Computed values

## rhombohedral In$_{3}$Al$_{2}$As$_{2}$Sb$_{3}$ [R3m], biaxially strained by -3% in the (0001) plane
r2SCANh results
calculated band gap: 0.25 eV

## tetragonal La$_{2}$Ni$_{4}$ZnGa$_{3}$ [P-4m2], +2.4% uniaxial strain parallel to [110]
r²SCAN results
calculated band gap: 0.00 eV

## trigonal EuY$_{2}$Se$_{3}$ [P-3m1]
HSE06 results
calculated band gap: 0.00 eV

## orthorhombic ZrPtNiCu [Pmmm]
PBEsol+DMFT results
calculated band gap: 0.00 eV